Within r2SCAN with HSE06 band edges, Si_{Mg} in Na2MgSi5O12 clinopyroxene (remark: further charges may be stable) is found to have a FWHM at 300 K of the luminescence from hole capture by a centre of charge +1 of 0.98 eV.
Within DFT (r2SCAN), NiBi2 (space group C2/m, No. 12) is found to have a superconducting energy gap of 0.11 meV, a London magnetic penetration depth of 59 nm, a superconducting coherence length of 720 nm, a phonon-enhanced Sommerfeld coefficient of 5.0 mJ/(K² mol of formula units), a N_↑(E_F) + N_↓(E_F) of 0.46 per eV per atom and an intraband plasma frequency Ω_p of 4.2 eV.